First-principles data

Compound	Symmetry	Method	Permittivity at 633 nm (ε1)	Permittivity at 633 nm (ε2)
Ti2AuB2	Cmmm	r2SCAN	5.2	19
monoclinic BiSc4PSe2	P2/m	r2SCAN	5.1	9.5
orthorhombic InTi2B2	Cmmm	r2SCAN	4.6	18
rhombohedral Al3Rh4Y	R-3m	r2SCAN	-0.55	18
Y3Ga	Immm	r2SCAN	2.4	19
TmZrSb	I4/mmm	r2SCAN	4.1	13
orthorhombic SnAu5	Cmmm	r2SCAN	-18	15
tetragonal Mn2Zr3Mg	P4/mmm	r2SCAN	-4.3	20